With rev-vdW-DF2, we obtain for Ge2SeS [P21/m] a volume of the unit cell (8 atoms) of 175.0 Å³.
Calculations on orthorhombic LiGaSe$_{2}$ with BEEF-vdW yield a volume of the unit cell of 390.7 Å³ and a number of atoms in the cell of 16.
With PBE+D3, we obtain for hexagonal Bi$_{2}$Si$_{3}$O$_{9}$ [P6$_{3}$/m] a volume of the unit cell of 398.2 Å³, a number of formula units Z of 2 and a volume per atom of 14.22 Å³.
With vdW-DF-cx, we obtain for tetragonal copper calcium gallium telluride CuCa$_{2}$GaTe$_{4}$ [I$\bar{4}$2m] a volume of the unit cell (16 atoms) of 551.5 Å³.
With DFT-HSE06, we obtain for YZnAsO [P4/nmm] a volume of the unit cell of 138.3 Å³ and a number of formula units Z of 2.
Calculations on rhombohedral intermetallic Sr$_{3}$Pt$_{8}$Ga [R3m] with DFT-r2SCAN yield a volume of the unit cell (hexagonal axes) of 699.8 Å³ and a number of formula units Z of 3.
With DFT-PBEsol, we obtain for tetragonal lanthanum cadmium oxide La$_{2}$CdO$_{2}$ [I4/mmm] a volume of the unit cell (10 atoms) of 221.3 Å³ and a volume per atom of 22.13 Å³.
Calculations on orthorhombic Mg$_{4}$SSe$_{2}$Te [Pmm2] with MS0 yield a volume of the unit cell of 216.6 Å³ and a number of formula units Z of 1.
With DFT-PBEsol, we obtain for monoclinic neodymium terbium tantalum nitride Nd$_{2}$TbTaN$_{4}$ [C2/c] a volume of the unit cell (Z = 4) of 448.3 Å³ and a volume per atom of 14.01 Å³.
With DFT-PBEsol, we obtain for trigonal CsKGe$_{2}$As$_{2}$ [P3m1] a volume of the unit cell of 171.4 Å³ and a number of formula units Z of 1.
With DFT-PBE, we obtain for KBF4 [F-43m] a volume of the unit cell (24 atoms) of 779.8 Å³ and a volume per atom of 32.49 Å³.
Calculations on orthorhombic MgSO$_{4}$ [Cmcm] with DFT-HSE06 yield a volume of the unit cell of 268.8 Å³, a number of atoms in the cell of 24 and a volume per atom of 11.20 Å³.